Simulation summary

| formula | space group | theory | energy above hull [meV/atom] | density [g/cm³] |
|---|---|---|---|---|
| KAgMnBr6 | P312 | r2SCAN+U+rVV10 | 94 | 3.98 |